Calculations on AgCd2GaTe4 (I-42m, tetragonal) with HSE06 + SOC yield a undoped Seebeck coefficient (a, 600 K) of -676 μV/K, a undoped Seebeck coefficient (a, 900 K) of -430 μV/K, a undoped Seebeck coefficient (c, 600 K) of -653 μV/K and a undoped Seebeck coefficient (c, 900 K) of -419 μV/K.

With r²SCAN + SOC, we obtain for SrAu2P4 (Fddd, orthorhombic) (remark: The undoped crystal's own electrons and holes change the coefficient by 10 μV/K or more up to 10¹⁸ per cm³ at 300 K, up to 10¹⁹ at 600 K and up to 10²⁰ at 900 K, and the second set's often at heavier doping and lower temperature too. Those values hang on the gap, and on giving electrons and holes the same relaxation time. r2SCAN usually makes a gap too narrow. HSE06 gives these bands a gap of 0.45 eV) a undoped Seebeck coefficient (a, 300 K) of 157 μV/K, a undoped Seebeck coefficient (a, 600 K) of 119 μV/K, a undoped Seebeck coefficient (a, 900 K) of 102 μV/K, a undoped Seebeck coefficient (b, 300 K) of 156 μV/K, a undoped Seebeck coefficient (b, 600 K) of 73 μV/K and a undoped Seebeck coefficient (b, 900 K) of 53 μV/K.

With HSE06 + SOC, we obtain for BaAg2GeSe4 (I222) a undoped Seebeck coefficient (600 K) of 9 μV/K and a undoped Seebeck coefficient (900 K) of -4 μV/K.

Calculations on half-Heusler MgCuBi with HSE06 + SOC yield a undoped Seebeck coefficient (300 K) of -3 μV/K, a undoped Seebeck coefficient (600 K) of -5 μV/K and a undoped Seebeck coefficient (900 K) of -8 μV/K.

Calculations on Sr6Se5 (C2/m, monoclinic) with r²SCAN + SOC (remark: The undoped crystal's own electrons and holes change the coefficient by 10 μV/K or more up to 10¹⁸ per cm³ at 300 K, up to 10²⁰ at 600 K and up to 10²⁰ at 900 K, and the second set's often at heavier doping and lower temperature too. Those values, of which some even have their sign reversed, hang on the gap, and on giving electrons and holes the same relaxation time. r2SCAN usually makes a gap too narrow. HSE06 gives these bands a gap of 0.71 eV) yield a undoped Seebeck coefficient (300 K) of -561 μV/K, a undoped Seebeck coefficient (600 K) of -337 μV/K and a undoped Seebeck coefficient (900 K) of -261 μV/K.

With r²SCAN + SOC, we obtain for SrYAgTe2S (Cmcm, orthorhombic) (remark: The undoped crystal's own electrons and holes change the coefficient by 10 μV/K or more up to 10¹⁸ per cm³ at 900 K, and the second set's often at heavier doping and lower temperature too. Those values hang on the gap, and on giving electrons and holes the same relaxation time. r2SCAN usually makes a gap too narrow. HSE06 gives these bands a gap of 1.39 eV) a undoped Seebeck coefficient (a, 900 K) of -37 μV/K, a undoped Seebeck coefficient (b, 600 K) of 208 μV/K, a undoped Seebeck coefficient (b, 900 K) of 185 μV/K, a undoped Seebeck coefficient (c, 600 K) of -541 μV/K and a undoped Seebeck coefficient (c, 900 K) of -445 μV/K.

With HSE06 + SOC, we obtain for CdAsP (I212121) a undoped Seebeck coefficient (a, 600 K) of -530 μV/K, a undoped Seebeck coefficient (a, 900 K) of -370 μV/K, a undoped Seebeck coefficient (b, 600 K) of 18 μV/K, a undoped Seebeck coefficient (b, 900 K) of -79 μV/K, a undoped Seebeck coefficient (c, 600 K) of -181 μV/K and a undoped Seebeck coefficient (c, 900 K) of -154 μV/K.

With r²SCAN + SOC, we obtain for Bi2Ge3S6 (C2/m, monoclinic) (remark: The undoped crystal's own electrons and holes change the coefficient by 10 μV/K or more up to 10¹⁸ per cm³ at 300 K, up to 10¹⁹ at 600 K and up to 10²⁰ at 900 K, and the second set's often at heavier doping and lower temperature too. Those values, of which some even have their sign reversed, hang on the gap, and on giving electrons and holes the same relaxation time. r2SCAN usually makes a gap too narrow. HSE06 gives these bands a gap of 0.38 eV) a undoped Seebeck coefficient (best conducting, 300 K) of -167 μV/K, a undoped Seebeck coefficient (best conducting, 600 K) of -155 μV/K, a undoped Seebeck coefficient (best conducting, 900 K) of -124 μV/K, a undoped Seebeck coefficient (second, 300 K) of 19 μV/K, a undoped Seebeck coefficient (second, 600 K) of -82 μV/K and a undoped Seebeck coefficient (second, 900 K) of -124 μV/K.

With HSE06 + SOC, we obtain for Ti2TeSe6 (C2/m, monoclinic) a undoped Seebeck coefficient (300 K) of 66 μV/K, a undoped Seebeck coefficient (600 K) of 52 μV/K and a undoped Seebeck coefficient (900 K) of 51 μV/K.

Calculations on Hf3N4 (trihafnium tetranitride) (C2/m, monoclinic) with HSE06 + SOC yield a undoped Seebeck coefficient (best conducting, 900 K) of -569 μV/K, a undoped Seebeck coefficient (second, 900 K) of 162 μV/K and a undoped Seebeck coefficient (third, 900 K) of 323 μV/K.

Calculations on TlInS2 (thallium indium sulfide) (R-3m, rhombohedral) with r²SCAN + SOC (remark: The undoped crystal's own electrons and holes change the coefficient by 10 μV/K or more up to 10¹⁸ per cm³ at 900 K, and the second set's often at heavier doping and lower temperature too. Those values hang on the gap, and on giving electrons and holes the same relaxation time. r2SCAN usually makes a gap too narrow. HSE06 gives these bands a gap of 1.21 eV) yield a undoped Seebeck coefficient (a, 600 K) of -590 μV/K, a undoped Seebeck coefficient (a, 900 K) of -387 μV/K, a undoped Seebeck coefficient (c, 600 K) of 108 μV/K and a undoped Seebeck coefficient (c, 900 K) of 61 μV/K.

Calculations on BeZnGe2As4 (I-42m, tetragonal) with HSE06 + SOC yield a undoped Seebeck coefficient (300 K) of -277 μV/K, a undoped Seebeck coefficient (600 K) of -186 μV/K and a undoped Seebeck coefficient (900 K) of -133 μV/K.

Calculations on AgNbO3 (Pm-3m) with r²SCAN + SOC yield a undoped Seebeck coefficient (900 K) of -818 μV/K.

Calculations on LaTaON2 (lanthanum tantalum oxynitride) (Fmmm, orthorhombic) with r²SCAN + SOC (remark: The undoped crystal's own electrons and holes change the coefficient by 10 μV/K or more up to 10¹⁹ per cm³ at 900 K, and the second set's often at heavier doping and lower temperature too. Those values hang on the gap, and on giving electrons and holes the same relaxation time. r2SCAN usually makes a gap too narrow. HSE06 gives these bands a gap of 1.60 eV) yield a undoped Seebeck coefficient (a, 600 K) of -824 μV/K, a undoped Seebeck coefficient (a, 900 K) of -588 μV/K, a undoped Seebeck coefficient (b, 600 K) of -257 μV/K, a undoped Seebeck coefficient (b, 900 K) of -188 μV/K, a undoped Seebeck coefficient (c, 600 K) of -482 μV/K and a undoped Seebeck coefficient (c, 900 K) of -336 μV/K.

Calculations on HfZnPN (R-3m, rhombohedral) with HSE06 + SOC yield a undoped Seebeck coefficient (a, 600 K) of 220 μV/K, a undoped Seebeck coefficient (a, 900 K) of 157 μV/K, a undoped Seebeck coefficient (c, 600 K) of -188 μV/K and a undoped Seebeck coefficient (c, 900 K) of -149 μV/K.

Calculations on Zn2In2S5 (R3m, rhombohedral) with HSE06 + SOC yield a undoped Seebeck coefficient (600 K) of -426 μV/K and a undoped Seebeck coefficient (900 K) of -270 μV/K.

With HSE06 + SOC, we obtain for BaSrGe (Pnma, orthorhombic) a undoped Seebeck coefficient (c, 300 K) of -369 μV/K, a undoped Seebeck coefficient (c, 600 K) of -229 μV/K and a undoped Seebeck coefficient (c, 900 K) of -196 μV/K.

Calculations on Ba6AsP3 (R3) with r²SCAN + SOC (remark: The undoped crystal's own electrons and holes change the coefficient by 10 μV/K or more up to 10¹⁸ per cm³ at 900 K, and the second set's often at heavier doping and lower temperature too. Those values hang on the gap, and on giving electrons and holes the same relaxation time. r2SCAN usually makes a gap too narrow. HSE06 gives these bands a gap of 1.43 eV) yield a undoped Seebeck coefficient (900 K) of -526 μV/K.

Calculations on ZnGeAsP (Cc) with HSE06 + SOC yield a undoped Seebeck coefficient (900 K) of -232 μV/K.

With HSE06 + SOC, we obtain for LiP5 (Pna21) a undoped Seebeck coefficient (b, 900 K) of 161 μV/K and a undoped Seebeck coefficient (c, 900 K) of -728 μV/K.

With r²SCAN + SOC, we obtain for BiInS3 (Pnma) a undoped Seebeck coefficient (900 K) of -453 μV/K.

Calculations on MgCd3O4 (Cmmm, orthorhombic) with r²SCAN + SOC (remark: The undoped crystal's own electrons and holes change the coefficient by 10 μV/K or more up to 10¹⁸ per cm³ at 600 K and up to 10¹⁹ at 900 K, and the second set's often at heavier doping and lower temperature too. Those values, of which some even have their sign reversed, hang on the gap, and on giving electrons and holes the same relaxation time. r2SCAN usually makes a gap too narrow. HSE06 gives these bands a gap of 1.33 eV) yield a undoped Seebeck coefficient (300 K) of -498 μV/K, a undoped Seebeck coefficient (600 K) of -207 μV/K and a undoped Seebeck coefficient (900 K) of -120 μV/K.

With r²SCAN + SOC, we obtain for SrP3 (C2/m, monoclinic) (remark: The undoped crystal's own electrons and holes change the coefficient by 10 μV/K or more up to 10¹⁸ per cm³ at 600 K and up to 10¹⁹ at 900 K, and the second set's often at heavier doping and lower temperature too. Those values, of which some even have their sign reversed, hang on the gap, and on giving electrons and holes the same relaxation time. r2SCAN usually makes a gap too narrow. HSE06 gives these bands a gap of 0.96 eV) a undoped Seebeck coefficient (third, 300 K) of -881 μV/K, a undoped Seebeck coefficient (third, 600 K) of -606 μV/K and a undoped Seebeck coefficient (third, 900 K) of -386 μV/K.

Calculations on K2Ag4S3 (C2/m) with HSE06 + SOC yield a undoped Seebeck coefficient (600 K) of -52 μV/K and a undoped Seebeck coefficient (900 K) of -11 μV/K.

With r²SCAN + SOC, we obtain for Zn2PdO4 (Imma, orthorhombic) (remark: The undoped crystal's own electrons and holes change the coefficient by 10 μV/K or more up to 10¹⁸ per cm³ at 300 K, up to 10²⁰ at 600 K and up to 10²⁰ at 900 K, and the second set's often at heavier doping and lower temperature too. Those values, of which some even have their sign reversed, hang on the gap, and on giving electrons and holes the same relaxation time. r2SCAN usually makes a gap too narrow. HSE06 gives these bands a gap of 1.53 eV) a undoped Seebeck coefficient (c, 300 K) of -377 μV/K, a undoped Seebeck coefficient (c, 600 K) of -234 μV/K and a undoped Seebeck coefficient (c, 900 K) of -179 μV/K.

Calculations on Rb2AgVS4 (Fddd) with r²SCAN + SOC yield a undoped Seebeck coefficient (900 K) of 703 μV/K.

Calculations on CuSnSbSe3 (P21/m, monoclinic) with r²SCAN + SOC (remark: The undoped crystal's own electrons and holes change the coefficient by 10 μV/K or more up to 10¹⁹ per cm³ at 600 K and up to 10²⁰ at 900 K, and the second set's often at heavier doping and lower temperature too. Those values, of which some even have their sign reversed, hang on the gap, and on giving electrons and holes the same relaxation time. r2SCAN usually makes a gap too narrow. HSE06 gives these bands a gap of 0.66 eV) yield a undoped Seebeck coefficient (third, 300 K) of -173 μV/K, a undoped Seebeck coefficient (third, 600 K) of -89 μV/K and a undoped Seebeck coefficient (third, 900 K) of -42 μV/K.

With r²SCAN + SOC, we obtain for AsSeS (C2/m, monoclinic) (remark: The undoped crystal's own electrons and holes change the coefficient by 10 μV/K or more up to 10¹⁹ per cm³ at 600 K and up to 10²⁰ at 900 K, and the second set's often at heavier doping and lower temperature too. Those values, of which some even have their sign reversed, hang on the gap, and on giving electrons and holes the same relaxation time. r2SCAN usually makes a gap too narrow. HSE06 gives these bands a gap of 0.69 eV) a undoped Seebeck coefficient (300 K) of -61 μV/K, a undoped Seebeck coefficient (600 K) of -18 μV/K and a undoped Seebeck coefficient (900 K) of -26 μV/K.

Calculations on YNbPd2Sn2 (Pmn21, orthorhombic) with r²SCAN + SOC (remark: The undoped crystal's own electrons and holes change the coefficient by 10 μV/K or more up to 10¹⁹ per cm³ at 600 K and up to 10²⁰ at 900 K, and the second set's often at heavier doping and lower temperature too. Those values, of which some even have their sign reversed, hang on the gap, and on giving electrons and holes the same relaxation time. HSE06 gives these bands a gap of 0.54 eV) yield a undoped Seebeck coefficient (300 K) of -99 μV/K, a undoped Seebeck coefficient (600 K) of -97 μV/K and a undoped Seebeck coefficient (900 K) of -79 μV/K.

With HSE06 + SOC, we obtain for NaCdAs (Pnma, orthorhombic) a undoped Seebeck coefficient (300 K) of -223 μV/K, a undoped Seebeck coefficient (600 K) of -135 μV/K and a undoped Seebeck coefficient (900 K) of -110 μV/K.

Calculations on CdAlSbTe (R3m, rhombohedral) with r²SCAN + SOC yield a undoped Seebeck coefficient (a, 900 K) of -414 μV/K and a undoped Seebeck coefficient (c, 900 K) of -441 μV/K.

With r²SCAN + SOC, we obtain for anti-Ruddlesden-Popper Sr4P2O (I4/mmm) a undoped Seebeck coefficient (a, 900 K) of -543 μV/K and a undoped Seebeck coefficient (c, 900 K) of -368 μV/K.